Computed values

According to r2SCAN meta-GGA, In$_2$GaAl$_2$P$_5$ (R3m) has a volume of the unit cell (hexagonal axes) of 674.6 Å³ and a number of formula units Z of 3.